DFT results

With r2SCAN, we obtain for cubic gadolinium hexaboride [No. 221] (remark: metallic, and in good metals electrons carry most of the heat) a bulk over shear modulus of 1.74, a longitudinal sound speed of 7.69 km/s, a transverse sound speed of 4.39 km/s, a mean sound speed of 4.88 km/s, a Debye temperature of 677 K and a minimum lattice thermal conductivity of 2.0 W/(m K). As measured, it has a Debye temperature of 745 K.

Calculations on rhombohedral Bi2MgS4 [No. 166] with r²SCAN+rVV10 yield a bulk over shear modulus of 1.70, a longitudinal sound speed of 3.54 km/s, a transverse sound speed of 2.03 km/s, a mean sound speed of 2.25 km/s, a Debye temperature of 233 K and a minimum lattice thermal conductivity of 0.51 W/(m K).

Calculations on rhombohedral Sr4RhO6 [No. 167] with r2SCAN yield a bulk over shear modulus of 1.90, a longitudinal sound speed of 5.63 km/s, a transverse sound speed of 3.13 km/s, a mean sound speed of 3.48 km/s, a Debye temperature of 423 K and a minimum lattice thermal conductivity of 1.1 W/(m K).

Calculations on orthorhombic TaRhS4 [No. 31] with r²SCAN+rVV10 yield a bulk over shear modulus of 1.91, a longitudinal sound speed of 3.65 km/s, a transverse sound speed of 2.03 km/s, a mean sound speed of 2.26 km/s, a Debye temperature of 251 K and a minimum lattice thermal conductivity of 0.60 W/(m K).

With r2SCAN, we obtain for orthorhombic LaMn2PN [No. 63] (remark: metallic, and in good metals electrons carry most of the heat) a bulk over shear modulus of 1.34, a longitudinal sound speed of 5.86 km/s, a transverse sound speed of 3.59 km/s, a mean sound speed of 3.96 km/s, a Debye temperature of 472 K and a minimum lattice thermal conductivity of 1.2 W/(m K).

Calculations on rhombohedral Sn4SbP2 [No. 166] with r²SCAN+rVV10 (remark: metallic, and in good metals electrons carry most of the heat) yield a bulk over shear modulus of 1.65, a longitudinal sound speed of 4.02 km/s, a transverse sound speed of 2.33 km/s, a mean sound speed of 2.58 km/s, a Debye temperature of 263 K and a minimum lattice thermal conductivity of 0.57 W/(m K).

Calculations on monoclinic Cu(C4H4N2)(SCN) [No. 4] with r²SCAN+rVV10 yield a bulk over shear modulus of 2.41, a longitudinal sound speed of 3.83 km/s, a transverse sound speed of 1.98 km/s, a mean sound speed of 2.22 km/s, a Debye temperature of 295 K and a minimum lattice thermal conductivity of 0.87 W/(m K).

With r2SCAN, we obtain for tetragonal FeRh4Ga3 [No. 123] (remark: metallic, and in good metals electrons carry most of the heat) a bulk over shear modulus of 2.40, a longitudinal sound speed of 5.67 km/s, a transverse sound speed of 2.93 km/s, a mean sound speed of 3.28 km/s, a Debye temperature of 411 K and a minimum lattice thermal conductivity of 1.1 W/(m K).